- ordered Sc$_{0.5}$In$_{0.25}$Ga$_{0.25}$N (Cmmm, orthorhombic): r²SCAN volume of the unit cell (16 atoms) 180.2 Å³
- InSbTeSSe (Pm, monoclinic): rVV10 volume of the unit cell (Z = 2) 316.8 Å³
- Ga$_{2}$NiCu$_{5}$S$_{8}$ (Imm2, orthorhombic): r²SCAN volume of the unit cell 578.2 Å³, number of atoms in the cell 32
- Sc6Si2BiSe3 (C2/m): r²SCAN volume of the unit cell 522.0 Å³, number of formula units Z 2
- TiPbO$_{3}$ (I4/mcm, tetragonal): PET-OMAD-S (machine-learned potential) volume of the unit cell (20 atoms) 240.9 Å³
- ZnSnO$_{2}$ (P$\bar{6}$m2, hexagonal): GGA-PBE volume of the unit cell (Z = 1) 63.30 Å³
- Ru$_{5}$MoTaW (Cm, monoclinic): HSE volume of the unit cell 231.2 Å³, number of atoms in the cell 16, volume per atom 14.45 Å³
- Ba2CaSnTe4 (Cm): HSE volume of the unit cell (Z = 4) 1260 Å³
- ordered Ba$_{2}$In$_{1.5}$Ga$_{1.5}$Si (Imm2, orthorhombic): WC volume of the unit cell (24 atoms) 715.9 Å³, volume per atom 29.83 Å³
- AlRu$_{2}$Ce$_{2}$ (Cmce, orthorhombic): r²SCAN volume of the unit cell 409.6 Å³, number of atoms in the cell 20, volume per atom 20.48 Å³
- TlKI$_{2}$ (P4/mmm, tetragonal): MACE-MPA-0 (machine-learned potential) volume of the unit cell 161.0 Å³, number of atoms in the cell 4, volume per atom 40.26 Å³
- AlSnNaF$_{6}$ (P1, triclinic): AM05 volume of the unit cell (Z = 1) 129.3 Å³
- ZnAgMn$_{6}$N$_{2}$ (P4/mmm, tetragonal): PET-OMat-S (machine-learned potential) volume of the unit cell 119.5 Å³, number of formula units Z 1, volume per atom 11.95 Å³
- Cs$_{2}$Fe$_{2}$VO$_{9}$P (C2/m, monoclinic): r2SCAN+U volume of the unit cell 963.6 Å³, number of atoms in the cell 60, volume per atom 16.06 Å³
- CsCl (P6$_{3}$/mmc, hexagonal): PBE+D3 volume of the unit cell 216.1 Å³, number of atoms in the cell 4
- InAuPd$_{2}$ (Fm$\bar{3}$m, cubic): PET-OMat-S (machine-learned potential) volume of the unit cell 275.1 Å³, number of formula units Z 4
- HfCuGe (P63/mmc): r²SCAN volume of the unit cell (Z = 2) 95.04 Å³, volume per atom 15.84 Å³
- BaSe (P63/mmc): PET-OMat-S (machine-learned potential) volume of the unit cell (4 atoms) 147.9 Å³
- Pt$_{2}$RhMn$_{2}$ (I4/mmm, tetragonal): r²SCAN volume of the unit cell 144.0 Å³, number of formula units Z 2, volume per atom 14.40 Å³
- ordered AlP$_{0.5}$Sb$_{0.5}$ (C2, monoclinic): GGA-PBE volume of the unit cell 201.5 Å³, number of atoms in the cell 8
- PbZrHf (P4/nmm, tetragonal): HSE volume of the unit cell 140.8 Å³, number of atoms in the cell 6, volume per atom 23.47 Å³
- Au$_{4}$TiLa$_{2}$O$_{2}$ (Ccce, orthorhombic): r²SCAN volume of the unit cell (36 atoms) 722.9 Å³
- CrNb$_{3}$Zr$_{2}$ (R$\bar{3}$m, rhombohedral): GGA-PBEsol volume of the unit cell (hexagonal axes, Z = 3) 328.8 Å³
- Co$_{6}$La$_{12}$Sr (Im$\bar{3}$, cubic): r²SCAN volume of the unit cell 1121 Å³, number of formula units Z 2
- InK$_{3}$H$_{2}$F$_{4}$ (C2/m, monoclinic): GGA-PBEsol volume of the unit cell 356.7 Å³, number of formula units Z 2
- GaIn$_{5}$As$_{2}$P$_{4}$ (P1, triclinic): MACE-MPA-0+D3(BJ) (machine-learned potential) volume of the unit cell (Z = 1) 308.4 Å³, volume per atom 25.70 Å³
- V2N (P-3m1): GGA-PBE volume of the unit cell 31.87 Å³, number of atoms in the cell 3
- W2Mo2Ru10AgIr (Imm2): GGA-PBEsol volume of the unit cell 448.0 Å³, number of formula units Z 2
- PdIrGe (P$\bar{6}$2m, hexagonal): GGA-PBE volume of the unit cell (9 atoms) 139.0 Å³
- ScY$_{3}$O (Pm$\bar{3}$m, cubic): r²SCAN volume of the unit cell (5 atoms) 115.9 Å³, volume per atom 23.18 Å³
- Co$_{2}$MnVTa$_{2}$ (C2/m, monoclinic): r²SCAN (remark: doubtful) volume of the unit cell 160.8 Å³, number of atoms in the cell 12
- AlNi$_{4}$Y (P$\bar{6}$m2, hexagonal): SevenNet-0 (machine-learned potential) volume of the unit cell 85.39 Å³, number of formula units Z 1, volume per atom 14.23 Å³